{"compound": "In2Sb", "space_group": "P-3m1, No. 164", "method": "r2SCAN+rVV10", "shear modulus μ [GPa]": 16.9, "E-modulus [GPa]": 44.6, "Poisson's ratio ν": 0.32, "ρ_calc [g/cc]": 6.83, "incompressibility K [GPa]": 41.8, "A^U": 0.39}
{"compound": "YPS4", "space_group": "I41/acd", "system": "interstitial Y", "method": "r2SCAN with HSE06 band edges", "remark": "further charges may be stable", "no-phonon line energy for hole trapping by the defect in charge state +1 [eV]": 1.67, "Franck-Condon shift dFC for capture of a hole by a center of charge +1 [eV]": 1.41, "avg. phonon energy (h⁺ capture at q = +1) [meV]": 13, "S (Huang–Rhys, lower bound) for h⁺ capture at q = +1": 108.9, "ΔEb (classical, nonradiative hole capture, q = +1) [eV]": 0.01}
{"compound": "body-centered orthorhombic beryllium dihydride", "method": "r2SCAN meta-GGA", "vibrational free energy at 50 K [meV per atom]": 184, "vibrational free energy at 100 K [meV per atom]": 184, "vibrational free energy at 200 K [meV per atom]": 182, "vibrational free energy at 298 K [meV per atom]": 176, "vibrational free energy at 600 K [meV per atom]": 140, "vibrational free energy at 1000 K [meV per atom]": 54}
{"compound": "AgInOF2", "space_group": "Pnma, No. 62", "method": "r2SCAN+rVV10", "ΔEf [eV atom⁻¹]": -1.83}